crystal & space group & method & plasma frequency [eV] & root-mean-square Fermi velocity [×10⁵ m/s] & figure of merit ρ_0λ [×10⁻¹⁶ Ω m²] & ω_p,min [eV] & largest principal plasma frequency [eV] & electrical resistivity times electron mean free path (ρ·λ) for transport along the best axis [×10⁻¹⁶ Ω m²] \\
\hline
La3Pd3Zn8 intermetallic & Immm & r2SCAN & 3.49 & 3.93 & 17.5 & 2.98 & 4.27 & 12.6 \\
magnesium palladium titanium sulfide MgPdTi6S12 & C2/m & r2SCAN & 1.99 & 2.37 & 32.3 & 1.46 & 2.29 & 26.0 \\